First-principles data

Formula & Space group & Theory & Result \\
\hline
ZnNi$_2$Cu$_3$ & P6/mmm & r2SCAN & cell volume (Z = 1) 75.22 Å³; volume per atom 12.54 Å³ \\
Pb2ThTiO6 & P4mm & r²SCANh & cell volume (10 atoms) 157.7 Å³; volume per atom 15.77 Å³ \\
AgInZrSe$_3$ & P2$_1$/m & r²SCAN0 & cell volume 308.9 Å³; number of formula units Z 2 \\
Ba$_2$YCu$_3$O$_7$ & Pmmm & LDA & cell volume 162.2 Å³; number of atoms in the cell 13 \\
Ca$_2$SnO$_4$ & Pbam & PET-MAD-S 1.6 (machine-learned potential) & cell volume (14 atoms) 182.4 Å³ \\
TiNiB & Pnma & r2SCAN & cell volume (Z = 4) 124.1 Å³ \\
RbMgSbBr$_6$ & P312 & HSE06 & cell volume 339.5 Å³; number of atoms in the cell 9; volume per atom 37.72 Å³ \\
rock-salt ScSe & Fm-3m & MS1 & cell volume 164.7 Å³; number of formula units Z 4 \\
NbV2Ru6Zn3 & Immm & r2SCAN & cell volume 328.1 Å³; number of formula units Z 2 \\
Cu$_6$AlGe & P-6m2 & SevenNet-0 (machine-learned potential) & cell volume (Z = 1) 101.2 Å³ \\
TaIr$_2$Ga & I4/mmm & MACE-MPA-0 (machine-learned potential) & cell volume (8 atoms) 121.5 Å³ \\
CoCu$_2$ & I4/mmm & MEAM (force field) & cell volume 70.10 Å³; number of atoms in the cell 6; volume per atom 11.68 Å³ \\